Calculations on As substituting for S (next to 1 Mo and 2 W) in SnW2MoS8 (space group Pmm2) (1 in 16) with BEEF-vdW yield a DOS within ~0.4 eV of E_F of 0.329 states/eV per atom.
With r²SCAN + spin-orbit coupling, we obtain for the silver zirconium telluride Ag₂ZrTe₃ (space group C2/m, #12) (remark: The undoped crystal's own electrons and holes change the coefficient by 10 μV/K or more up to 10¹⁹ per cm³ at 600 K and up to 10²⁰ at 900 K, and the second set's often at heavier doping and lower temperature too. Those values hang on the gap, and on giving electrons and holes the same relaxation time. r2SCAN usually makes a gap too narrow) an intrinsic Seebeck coefficient at 300 K of 202 μV K⁻¹, an intrinsic Seebeck coefficient at 600 K of 69 μV K⁻¹ and an intrinsic Seebeck coefficient at 900 K of 47 μV K⁻¹.
Calculations on intermetallic Ba₂Ni₂Rh (space group R3̄m, #166) with r²SCAN+rVV10 yield a C11 of 114 GPa, a C12 of 46.1 GPa, a C13 of 3.9 GPa, a C33 of 38.5 GPa, a C44 of 0.9 GPa and a C14 of 0.0 GPa.
Calculations on the yttrium cobalt titanium oxide Y₂CoTiO₆ (space group P2₁/c, #14) with r²SCAN+U (remark: without LO-TO splitting) yield a highest Γ-point phonon frequency of 691 cm^-1.
With r²SCAN+rVV10, we obtain for SrSb₂F₁₂ (space group C2, #5) a CBM effective mass of 0.83 mₑ.
Calculations on Al_Be in Be₂GeSiP₄ (space group I4̄, #82) (Wyckoff 2c, x = 0, y = 0.5, z = 0.25, in the chemical potential limit that most favors the defect) with r²SCAN with HSE06 band edges yield an E_form at the VBM (q = +1) of -0.66 eV and an E_form at the VBM (q = 0) of 0.87 eV.
Calculations on CaZnAsCl (space group R3̄m, #166) with r²SCAN+rVV10 yield a m_e* (∥ ab) of 0.12 mₑ.
Calculations on calcite-type VBO3 (space group R-3c) with r²SCAN+U yield a V 3d orbital occupancy per atom of 3.1, an occupied V 3d band centre relative to the VBM of -2.14 eV, a B 2p orbital occupancy per atom of 1.0, an occupied B 2p band centre relative to the VBM of -6.42 eV, an O 2p orbital occupancy per atom of 5.0 and an occupied O 2p band centre relative to the VBM of -4.71 eV.